First-principles data

Q: What does strained cells' stresses (r2SCAN+rVV10) give for chalcopyrite CuGaTe2 (I-42d) (temperature: 300, carriers: holes, doping: 19)?
A: The input longitudinal modulus for the AMSET calculation is 95 GPa.

Q: What does strained cells' stresses (r2SCAN) give for cubic GaP?
A: The input longitudinal modulus for the AMSET calculation is 165 GPa.

Task: estimate the strained cells' stresses (r2SCAN+rVV10) result for PdS2 (P2_1/c, No. 14) (temperature: 600, bands: hse06, carriers: electrons, doping: 19).
Answer: input longitudinal modulus for the AMSET calculation 82 GPa